Simulation summary

formula & space group & functional & remark & result \\
\hline
HfPt2 & Cmcm & r²SCAN & - & unit cell volume (Z = 4) 206.2 Å³; volume per atom 17.18 Å³ \\
Si2P3 & Imm2 & r²SCAN & - & unit cell volume 200.4 Å³; number of formula units Z 2 \\
MgAg$_{2}$ intermetallic & No. 63 & GGA-PBEsol & - & unit cell volume (Z = 4) 206.7 Å³; volume per atom 17.22 Å³ \\
zirconium niobium cadmium boride (Zr$_{2}$NbCdB$_{4}$) & No. 187 & r²SCAN & - & unit cell volume (Z = 1) 103.1 Å³; volume per atom 12.89 Å³ \\
cobalt chromium protactinium oxide (CoCrPaO$_{6}$) & No. 2 & r2SCAN+U & - & unit cell volume 220.7 Å³; number of atoms in the cell 18 \\
cubic ZnS & - & PW91 & - & unit cell volume (8 atoms) 160.7 Å³ \\
L21 ScAg$_{2}$In & - & PET-OMAD-S (machine-learned potential) & - & unit cell volume 297.6 Å³; number of formula units Z 4 \\
platinum palladium nickel germanide (PtPdNi$_{2}$Ge$_{4}$) & No. 6 & GGA-PBE & - & unit cell volume 123.2 Å³; number of atoms in the cell 8; volume per atom 15.40 Å³ \\
cesium potassium arsenide (CsK$_{2}$As) & No. 225 & GGA-PBEsol & - & unit cell volume 552.9 Å³; number of atoms in the cell 16 \\
dysprosium copper indium telluride (DyCuIn$_{2}$Te$_{3}$) & No. 160 & r²SCAN & - & unit cell volume (hexagonal axes, Z = 3) 643.6 Å³; volume per atom 30.65 Å³ \\
mercury zinc sulfide (HgZnS$_{2}$) & No. 156 & Stillinger-Weber (force field) & - & unit cell volume 89.25 Å³; number of formula units Z 1 \\
cobalt silicide (Co$_{8}$Si) & No. 139 & r²SCAN & - & unit cell volume (18 atoms) 195.1 Å³; volume per atom 10.84 Å³ \\
W$_{4}$Ta$_{3}$Mo$_{9}$ intermetallic & No. 221 & GGA-PBEsol & - & unit cell volume 252.4 Å³; number of formula units Z 1 \\
nickel mercury oxide (NiHgO$_{4}$) & No. 38 & DFT-LDA & - & unit cell volume 124.5 Å³; number of formula units Z 2 \\
hafnium titanium nitride (HfTi$_{3}$N$_{4}$) & No. 12 & r²SCAN & - & unit cell volume 161.3 Å³; number of atoms in the cell 16 \\
uranium nickel germanide (UNi$_{2}$Ge$_{2}$) & No. 139 & HSE & not the ground state & unit cell volume 159.5 Å³; number of atoms in the cell 10 \\
LiTaRhIn & F-43m & r²SCAN & - & unit cell volume (Z = 4) 250.2 Å³; volume per atom 15.64 Å³ \\
MgAg2F8 & I422 & DFT-LDA & - & unit cell volume (22 atoms) 258.5 Å³ \\
Y4As3N & Pm-3m & GGA-PBEsol & - & unit cell volume 173.0 Å³; number of atoms in the cell 8 \\
Sc$_{2}$TiPt$_{3}$ intermetallic & No. 71 & r²SCAN & - & unit cell volume (Z = 2) 210.6 Å³; volume per atom 17.55 Å³ \\
cesium indium gallium fluoride (Cs$_{2}$InGaF$_{6}$) & No. 225 & r²SCAN & - & unit cell volume 757.6 Å³; number of formula units Z 4 \\
4H-ZnSe & - & GGA-PBE & - & unit cell volume 190.3 Å³; number of formula units Z 4; volume per atom 23.79 Å³ \\
In$_{3}$PAsSb & No. 20 & mBEEF & - & unit cell volume 709.8 Å³; number of formula units Z 4 \\
Nb$_{2}$W$_{6}$Mo$_{3}$ intermetallic & No. 12 & GGA-PBEsol & - & unit cell volume (22 atoms) 349.0 Å³ \\